1. MoRhPt (I4mm): DFT-PBEsol B0 285 GPa
2. Zr₅Hf₂Sc (I4/mmm, no. 139): DFT-r2SCAN unscreened plasma energy of the conduction electrons 5.10 eV, smallest principal value of unscreened ħω_p 5.00 eV, lowest plasmon frequency 8.07 eV, localised surface plasmon Q factor (−ε1/ε2) for 633 nm light 0.34, αs (opaque sample) 37 %, T_vis of a 10 nm film 28 %
3. PdCa₂P₃ (Fmmm, no. 69): DFT-r2SCAN unscreened plasma energy of the conduction electrons 3.40 eV, smallest principal value of unscreened ħω_p 1.71 eV, lowest plasmon frequency 14.67 eV, αs (opaque sample) 59 %, T_vis of a 10 nm film 36 %, width of the hyperbolic region 0.53 eV
4. Ni₂ZnSe₃ (P3̄m1, no. 164): DFT-r2SCAN net magnetic moment μ 0.00 μ_B/atom